First-principles data

With r²SCAN+rVV10 with HSE06 band edges, we obtain for arsenic on the antimony site in ZnSnSbAs (space group Cc, no. 9) (at the chemical potential limit most favorable to the defect) a formation energy with Fermi level in mid gap of 0.03 eV.
With r²SCAN+rVV10 with HSE06 band edges, we obtain for an interstitial hydrogen atom in indium gallium telluride (InGa2Te3) (space group C2/m, no. 12) (at the chemical potential limit most favorable to the defect) a formation energy with Fermi level in mid gap of 1.54 eV.
With r²SCAN+rVV10 with HSE06 band edges, we obtain for an interstitial hydrogen atom in indium selenide (In6Se7) (space group P2_1/m, no. 11) (at the chemical potential limit most favorable to the defect) (remark: further charges may be stable) a formation energy with Fermi level in mid gap of 1.41 eV.
Calculations on magnesium on the strontium site in strontium magnesium nitride (SrMg2N2) (space group P-3m1, no. 164) (at the chemical potential limit most favorable to the defect) with r²SCAN with HSE06 band edges yield a formation energy with Fermi level in mid gap of 1.31 eV.
With r²SCAN with HSE06 band edges, we obtain for interstitial copper in sulvanite-type copper vanadium selenide (at the chemical potential limit most favorable to the defect) a formation energy with Fermi level in mid gap of 0.86 eV.
Calculations on a cerium atom occupying a magnesium lattice site in HT-clinoenstatite magnesium metasilicate (4e (0, 0.74, 0.25), under optimal growth conditions for forming this defect) with r²SCAN with HSE06 band edges (remark: further charges may be stable) yield a formation energy with Fermi level in mid gap of 0.91 eV.
Calculations on Cl on F's site in CaF2 (space group Pnma) (site 4c at 0.48 0.25 0.84, in the growth that favours it most) with r²SCAN with HSE06 band edges (remark: further charges may be stable) yield a formation energy with Fermi level in mid gap of 1.14 eV.
With r²SCAN with HSE06 band edges, we obtain for interstitial Si in NaCa2Si3O8(OH) (space group P-1) (in the growth that favours it most) a formation energy with Fermi level in mid gap of 7.87 eV.
With r²SCAN with HSE06 band edges, we obtain for O on As's site in Mg2Si2AsP3 (space group C2) (in the growth that favours it most) a formation energy with Fermi level in mid gap of 2.41 eV.
With r²SCAN+rVV10 with HSE06 band edges, we obtain for selenium on the cadmium site in ordered CdTe0.25Se0.75 (space group P-43m, no. 215) (at the chemical potential limit most favorable to the defect) (remark: further charges may be stable) a formation energy with Fermi level in mid gap of 2.08 eV.
Calculations on a fluorine atom occupying a selenium lattice site in AgCuGeSe3 (space group Cc, no. 9) (lattice site 4a (0.4 0.25 0.1), growth environment most favourable for its incorporation) with r²SCAN with HSE06 band edges (remark: further charges may be stable) yield a formation energy with Fermi level in mid gap of 0.78 eV.
With r²SCAN+rVV10 with HSE06 band edges, we obtain for K vacancy in KAuSe (space group Cmcm) (in the growth that favours it most) (remark: further charges may be stable) a formation energy with Fermi level in mid gap of 0.20 eV.